DFT results

crystal; space group; system; functional; remark; result
Cu2CdGeTeS3; Cm; -; DFT-r2SCAN; -; "electron Frohlich coupling 0.185; electron polaron binding 5.3 meV; electron polaron mass 0.12 m_e; hole Frohlich coupling 0.446; hole polaron binding 13 meV; mean longitudinal polar phonon 28 meV"
monoclinic SnTe₂S₆; C2/m, No. 12; conduction electrons; r²SCAN + SOC; The undoped crystal's own electrons and holes change the coefficient by 10 μV/K or more up to 10¹⁹ per cm³ at 900 K, and the second set's often at heavier doping and lower temperature too. Those values hang on the gap, and on giving electrons and holes the same relaxation time. r2SCAN usually makes a gap too narrow. HSE06 gives these bands a gap of 1.13 eV; highest power factor over relaxation time (with a coefficient of at least 100 microvolt per K, 300 K) 5.8 ×10¹⁰ W/(m K² s)
YZrGa; I4/mmm; -; DFT-r2SCAN; -; "resistivity times mean free path 19.0 ×10⁻¹⁶ Ω m²; lowest plasma frequency 2.36 eV; highest plasma frequency 3.37 eV; resistivity times mean free path along best axis 15.9 ×10⁻¹⁶ Ω m²; resistivity times mean free path along worst axis 30.7 ×10⁻¹⁶ Ω m²"
monoclinic ordered Zr₂Te₂.₅Se₀.₅; C2/m, No. 12; -; r²SCAN+rVV10; -; "unscreened plasma energy of free electrons 2.52 eV; least unscreened plasma energy over polarisations 1.03 eV; lowest plasmon 17.73 eV; plasmonic quality −ε1/ε2 at 633 nm 0.04; sunlight absorbed by an opaque piece 52 %; daylight through a 10 nm film 36 %"
orthorhombic YFe₂C₂; Fddd, No. 70; -; DFT-r2SCAN; metallic, and in good metals electrons carry most of the heat; "bulk over shear modulus 2.95; longitudinal sound speed 7.13 km/s; transverse sound speed 3.44 km/s; mean sound speed 3.87 km/s; Debye temperature 517 K; minimum lattice thermal conductivity 1.6 W/(m K)"
monoclinic PdGeSe₄; P2/m, No. 10; -; r²SCAN+D3(BJ); without LO-TO splitting; highest zone-center phonon 265 cm⁻¹
tetragonal K₄CuPu₃O₁₂; I4/mmm, No. 139; -; r²SCAN+U; -; "energy above hull 89 meV/atom; density 6.50 g/cm³"
orthorhombic Mg₃SeS₂; Immm, No. 71; 600 K; DFT-r2SCAN; -; "cubic forces at classical thermal displacements percent of harmonic 27; four phonon percent of heat carrying phonons scattering 18; tunnelling percent of conductivity 13"
trigonal In₄Ga₂Se₅S; P3m1, No. 156; S_Se (q = 0) defect (site 2 of 5), calculated in a cell of 36 atoms; r²SCAN+D3(BJ); -; "mean outward shift of the defect site's first shell of neighbours -0.042 Å; largest shift of a host atom 0.043 Å"
tetragonal Ti₆FeZn; I4/mmm, No. 139; -; DFT-r2SCAN; -; "permittivity at 633 nm (ε1) -0.52; permittivity at 633 nm (ε2) 21"
α-MgSO₄; -; -; DFT-r2SCAN; -; "rms displacement along one axis at 0 K (Mg) 0.053 Å; rms displacement along one axis at 0 K (S) 0.039 Å; rms displacement along one axis at 0 K (O) 0.057 Å"
monoclinic C₄H₁₂Cl₂FeO₄; P2₁/c, No. 14; -; r²SCAN+rVV10; -; "Neel temperature 4.9 K; mean field temperature 8.1 K; Curie Weiss temperature -8.4 K; magnon bandwidth 1.1 meV; fastest magnon speed 0.71 km/s; slowest magnon speed 0.23 km/s"
tetragonal Sc₃Ge; P4₂/n, No. 86; -; DFT-r2SCAN; -; volume 21.9 Å³ per atom
trigonal Sn₂Ge₂SSe₇; P3m1, No. 156; V_Se (q = 0) defect (site 6 of 7), calculated in a cell of 36 atoms; r²SCAN+D3(BJ); -; calculated gap between filled and empty levels 0.055 eV
tetragonal BeCdGe₂As₄; I-42m, No. 121; -; r²SCAN+rVV10; -; formation energy -0.14 eV per atom
LaMg2SnSi; I4mm; -; DFT-r2SCAN; -; states at the Fermi level 0.49 per eV per atom
In2ZrF6; P-3m1; -; DFT-r2SCAN; -; "elastic constant (C11) 28.9 GPa; elastic constant (C12) 7.8 GPa; elastic constant (C13) 7.5 GPa; elastic constant (C33) 13.5 GPa; elastic constant (C44) 11.7 GPa; elastic constant (C14) 3.4 GPa"
monoclinic NiCoS₄; C2/m, No. 12; -; r²SCAN+rVV10; -; calculated band gap 0.00 eV
MoSi2-type Zr₂Pd; I4/mmm, No. 139; (103) slab; DFT-r2SCAN; -; surface energy 1.61 J/m²
tetragonal Y₂CuO₄; I4/mmm, No. 139; -; DFT-HSE06; -; sizes of the largest moments within atomic spheres (Cu) 0.66 μB
CdGeTeO6; P312; -; r²SCAN+U, scaled to measurement; -; energy of Mn²⁺'s emission from r2SCAN+U 2.31 eV
trigonal CaPtTeO₆; P312, No. 149; -; DFT-r2SCAN; -; "elastic constant (C11) 259 GPa; elastic constant (C12) 125 GPa; elastic constant (C13) 67.2 GPa; elastic constant (C33) 115 GPa; elastic constant (C44) 49.9 GPa; elastic constant (C15) -8.1 GPa"
trigonal InAl₂F₉; P321, No. 150; -; DFT-r2SCAN; -; "rms displacement at 298 K (In, c) 0.065 Å; rms displacement at 298 K (In, perpendicular to c) 0.078 Å; rms displacement at 298 K (Al, c) 0.067 Å; rms displacement at 298 K (Al, perpendicular to c) 0.075 Å; rms displacement at 298 K (F, c) 0.105 Å; rms displacement at 298 K (F, perpendicular to c) 0.107 Å"
triclinic CuWO₄; -; -; r²SCAN0; -; calculated least direct gap 5.01 eV